[r²SCAN with HSE06 band edges] CrP2 on ZnO(10-10) (remark: this method failed its lab check): φBn = -0.03 eV, φBp = 2.53 eV
[r²SCAN with HSE06 band edges] silicon(001) with a zirconium disilicide overlayer, with As segregated at the interface (remark: this method failed its lab check): φBn = 0.20 eV, φBp = 0.92 eV
[r²SCAN with HSE06 band edges] InGaP2(001) with an AgZn overlayer (remark: this method failed its lab check): φBn = 1.02 eV, φBp = 0.71 eV
[r²SCAN+rVV10 with HSE06 band edges] platinum diselenide (0001) (P-3m1) contact on AgScO2(01-12) (R-3m) (remark: this method failed a lab check: a barrier's change between two metals on one substrate): φBn = 2.19 eV, φBp = 1.33 eV
[r²SCAN with HSE06 band edges] InAlP2(110) with a gallium overlayer (remark: this method failed a lab check: a barrier's change between two contacts on one III–V crystal; this method failed a lab check: a barrier's change between two nitrides or other such compounds on Si or Ge): φBn = 1.21 eV, φBp = 1.02 eV
[r²SCAN with HSE06 band edges] ZrRu on GaAs(001) (remark: this method failed its lab check): φBn = 0.44 eV, φBp = 0.79 eV
[r²SCAN+rVV10 with HSE06 band edges] dititanium carbide (110) (Fd-3m) contact on cesium zirconium chloride (110) (Fm-3m) (remark: this method failed a lab check: a barrier's change between two metals on one substrate): φBn = 0.41 eV, φBp = 4.52 eV
[r²SCAN+rVV10 with HSE06 band edges] h-BN monolayer on a gold(111) electrode: φBn = 3.515 eV, φBp = 2.106 eV
[r²SCAN with HSE06 band edges] aluminum phosphide (110) with a tungsten overlayer (remark: this method failed a lab check: a barrier's change between two contacts on one III–V crystal; this method failed a lab check: a barrier's change between two nitrides or other such compounds on Si or Ge): φBn = 0.29 eV, φBp = 1.97 eV
[r²SCAN+rVV10 with HSE06 band edges] P63/mmc Be(0001) on P-4m2 Si3Ge(112) [diamond structure (110)] (remark: this method failed a lab check: a barrier's change between two metals on one substrate): φBn = 0.136 eV, φBp = 0.689 eV
[r²SCAN with HSE06 band edges] AlGaSb2(001) with an YGa6 overlayer (remark: this method failed its lab check): φBn = 0.22 eV, φBp = 0.63 eV
[r²SCAN+rVV10 with HSE06 band edges] antimonene monolayer on a titanium nitride (110) electrode (remark: the sheet didn't stay whole; this method failed a lab check: a barrier's change between two contacts, against spectra): φBn = 0.75 eV, φBp = 0.719 eV
[r²SCAN+rVV10 with HSE06 band edges] magnesium silicon nitride (010)–copper(001) interface: φBn = 2.96 eV
[r²SCAN+rVV10 with HSE06 band edges] C2/m Nb2Se(100) on Pm-3m BaSnO3(110) (remark: this method failed a lab check: a barrier's change between two metals on one substrate): φBn = -0.726 eV, φBp = 3.31 eV
[r²SCAN+rVV10 with HSE06 band edges] P63/mmc ZrNi3(10-10) on Pm-3m BaZrO3(100) (remark: this method failed a lab check: a barrier's change between two metals on one substrate): φBn = 1.04 eV, φBp = 3.64 eV
[r²SCAN+rVV10 with HSE06 band edges] calcium(100) (Fm-3m) contact on dicalcium germanide (001) (Pnma) (remark: this method failed a lab check: a barrier's change between two metals on one substrate): φBn = 0.330 eV, φBp = 0.365 eV
[r²SCAN+rVV10 with HSE06 band edges] silver(111) (Fm-3m) contact on selenium dioxide (100) (P4_2/mbc) (remark: this method failed a lab check: a barrier's change between two metals on one substrate): φBn = 0.790 eV, φBp = 4.23 eV
[r²SCAN with HSE06 band edges] In on Si(111): φBn = 0.734 eV, φBp = 0.385 eV; vs lab value: In on Si: Schottky barrier for electrons 0.66 eV (n-type Si, electrochemically deposited polycrystalline metal, I-V)
[r²SCAN+rVV10 with HSE06 band edges] tungsten(110) (Im-3m) contact on cobalt sulfarsenide (010) (Pca2_1) (remark: this method failed a lab check: a barrier's change between two metals on one substrate): φBn = 0.580 eV, φBp = 1.20 eV
[r²SCAN with HSE06 band edges] germanium(001) with a Cr3Ga overlayer (remark: this method failed its lab check): φBn = 0.60 eV, φBp = 0.05 eV
[r2SCAN] Sb_Si substitutional impurity at the TiN(001)∥Si(001) interface, 1.35×10¹⁴ per cm² (remark: a nearly equal site gives another shift; a lone dopant may differ; an idealized interface; this method failed its lab check): electron Schottky barrier height = 0.71 eV, p-type Schottky barrier height = 0.07 eV
[r²SCAN+rVV10 with HSE06 band edges] P-3m1 Ta2C(0001) on F-43m ZnS(100), fit 2 (remark: this method failed a lab check: a barrier's change between two metals on one substrate): φBn = 0.890 eV, φBp = 2.51 eV
[r²SCAN with HSE06 band edges] O-terminated diamond(001) with a Ta3B4 overlayer (remark: this method failed its lab check): φBn = 3.54 eV, φBp = 1.75 eV
[r²SCAN with HSE06 band edges] AlGaSb2(110) with an osmium overlayer (remark: this method failed a lab check: a barrier's change between two contacts on one III–V crystal; this method failed a lab check: a barrier's change between two nitrides or other such compounds on Si or Ge): φBn = 0.15 eV, φBp = 0.69 eV
[r²SCAN+rVV10 with HSE06 band edges] Fm-3m ZrN(100) on P-4m2 Ga2AsP(100) [zincblende (110)] (remark: this method failed a lab check: a barrier's change between two metals on one substrate): φBn = 1.19 eV, φBp = 0.574 eV
[r²SCAN+rVV10 with HSE06 band edges] titanium aluminide (101) (P4/mmm) contact on calcium selenide (100) (Fm-3m), lattice match 2 (remark: this method failed a lab check: a barrier's change between two metals on one substrate): φBn = 0.588 eV, φBp = 2.26 eV
[r²SCAN+rVV10 with HSE06 band edges] Cu2SnTe3(010) (Imm2) contact on silicon carbide (110) (F-43m) (remark: this method failed a lab check: a barrier's change between two metals on one substrate): φBn = -0.03 eV, φBp = 2.25 eV
[r²SCAN+rVV10 with HSE06 band edges] HgIn(01-12) (R-3m) contact on potassium hexachloroplatinate (100) (Fm-3m) (remark: this method failed a lab check: a barrier's change between two metals on one substrate): φBn = 0.57 eV, φBp = 2.35 eV
[r²SCAN with hybrid band edges] amorphous Si0.7Ca0.3O1.7 in contact with gallium nitride (remark: a learned potential made the glass; this method failed a lab check: barrier for electrons): barrier height for electrons going from the semiconductor to the insulator = 3.05 eV
[r²SCAN+rVV10 with HSE06 band edges] silver(111) (Fm-3m) contact on tellurium trioxide (0001) (R-3c) (remark: this method failed a lab check: a barrier's change between two metals on one substrate): φBn = -0.103 eV, φBp = 3.25 eV
[r²SCAN+rVV10 with HSE06 band edges] hafnium nitride (100) (Fm-3m) contact on boron nitride (100) (F-43m) (remark: this method failed a lab check: a barrier's change between two metals on one substrate): φBn = 2.11 eV, φBp = 3.68 eV
[r²SCAN+rVV10 with HSE06 band edges] silver(110) (Fm-3m) contact on manganese telluride (0001) (P6_3/mmc) (remark: this method failed a lab check: a barrier's change between two metals on one substrate): φBn = 0.95 eV, φBp = 0.12 eV